Formula & Space group & Method & Remark & Result \\
\hline
NdB6 & Pm-3m & DFT-r2SCAN & - & unit cell volume 70.42 Å³; number of formula units Z 1 \\
rhombohedral CdIn$_4$P$_4$Se & R3m & PBE0+SOC & - & conventional cell volume (hexagonal axes, Z = 3) 785.4 Å³ \\
cubic YPd$_{12}$B$_4$ & Im-3 & DFT-r2SCAN & - & volume of the conventional unit cell 483.5 Å³; number of atoms in the cell 34 \\
monoclinic CaB$_3$O$_3$(OH)$_5$·4H$_2$O & P2$_1$/c & r²SCAN0 & - & unit cell volume 961.6 Å³; number of formula units Z 4 \\
hexagonal SiGe & P-6m2 & SevenNet-l3i5 (machine-learned potential) & - & cell volume V 87.94 Å³; number of formula units Z 2; volume per atom 21.98 Å³ \\
tetragonal SnIn$_2$S$_2$Te$_2$ & I-4m2 & PET-MAD-S 1.6 (machine-learned potential) & - & unit-cell volume 390.2 Å³; number of formula units Z 2; volume per atom 27.87 Å³ \\
rhombohedral ScSn$_2$TaO$_6$ & R3m & DFT-r2SCAN & - & volume of the conventional unit cell (hexagonal axes) 414.6 Å³; number of formula units Z 3; volume per atom 13.82 Å³ \\
LiZrPdGa & F-43m & DFT-r2SCAN & - & conventional cell volume 250.1 Å³; number of formula units Z 4; volume per atom 15.63 Å³ \\
Mg18Zn8MnO27 & R-3m & DFT-r2SCAN & - & cell volume (hexagonal axes, Z = 3) 1536 Å³ \\
hcp Zn & - & DFT-PBE & - & unit cell volume (2 atoms) 30.52 Å³ \\
Ca2AuSi3 & P6/mmm & DFT-r2SCAN & - & unit-cell volume (12 atoms) 254.9 Å³ \\
ScLaPt2Al2 & P-3m1 & vdW-DF3-opt1 & - & cell volume V 118.7 Å³; number of atoms in the cell 6 \\
LaCu & P63/mmc & SevenNet-l3i5 (machine-learned potential) & doubtful: it relaxed to a cell whose proportions differ from the given one's by over 8% & unit cell volume (Z = 4) 208.9 Å³ \\
orthorhombic Pb$_2$Si & Imm2 & LAK & - & volume of the conventional unit cell (12 atoms) 435.7 Å³; volume per atom 36.31 Å³ \\
orthorhombic Fe$_2$Co$_5$Ge & Pbam & DFT-PBEsol & - & unit cell volume (16 atoms) 172.8 Å³ \\
tetragonal YNiHgGe$_2$ & I-4m2 & r²SCAN-L & - & volume of the unit cell 188.5 Å³; number of atoms in the cell 10; volume per atom 18.85 Å³ \\